First-principles data

Co6 Ge1 Sc12 (Im$\bar{3}$) was studied in r2SCAN, where its occupation n_4p per Ge atom equals 3.6 and its centre of gravity of the occupied Ge 4p states with respect to the Fermi energy equals -2.37 eV.
Cr1 Ge1 O5 (P4/n) was studied in HSE06, where its theoretical lowest direct bandgap equals 2.47 eV and its theoretical E$_{gap}$ with SO coupling equals 2.20 eV.
Ba at the K position in Ag1 K2 S4 Sb1 (Pnn2) (2a position (0, 0, 0), optimal growth conditions for forming this defect) was studied in r²SCAN+rVV10 with HSE06 band edges, where its midgap formation energy equals 0.80 eV.
Within r2SCAN, a (100)-oriented surface of Zn1 Zr3 (Pm$\bar{3}$n) (top layer Zr, then Zr$_{2}$Zn and, on the other side, top layer Zr$_{2}$Zn, then Zr) is found to have an average surface energy of 1.84 J m-2 and an isotropic part of the mean tensile surface stress of 1.6 N/m.
Ag1 Al2 Zn6 (C2/m) was studied in r2SCAN, where its color coordinate L* equals 87, its a* equals -1, its CIELAB b* (+ yellow, − blue) equals 0.00 and its CIELAB chroma equals 1.
Within r²SCAN with HSE06 band edges, interstitial Zn in ZnAl$_{2}$O$_{4}$ spinel (Fd$\bar{3}$m) (in the growth environment that most promotes this defect) (remark: further charges may be stable) is found to have a defect formation energy ΔH$_{D}$,q (q = +2, E$_{F}$ = E$_{V}$) of -2.43 eV.
Within r2SCAN, Te at the As position in As2 Ca1 Mn2 (P$\bar{3}$m1) (substitution level 1/12) is found to have a unit-cell parameter a of 4.245 Å, a lattice parameter c of 7.001 Å, a mean dopant-site bond length (CN = 4) of 2.763 Å and a ΔV$_{atom}$/V$_{atom}$ of 1.472 %.
Within r2SCAN, Mn2 Pd2 Pt1 (Immm) is found to have a theoretical E$_{gap}$ with SO coupling of 0.00 eV.